formula; symmetry; case; method; Seebeck coefficient calculated with AMSET at 900 K and a hole concentration of 10¹⁹ cm⁻³ [uV/K]; peak thermoelectric power factor (PF) for holes calculated with AMSET at 900 K [μW/(cm K²)]; maximum p-type power factor along the best axis at 900 K from AMSET [μW/(cm K²)]; p-type power factor anisotropy at 900 K (AMSET, best-axis peak over worst-axis value at the same doping); maximum p-type thermoelectric figure of merit at 900 K (assumed κ_L)
hexagonal InS; #194; temperature: 900, bands: hse06, carriers: holes, doping: 19; AMSET without the carriers' screening of phonons (r2SCAN's bands fitted to HSE06's, with spin-orbit coupling); 428; 5.6; 9.7; 2.7; 0.43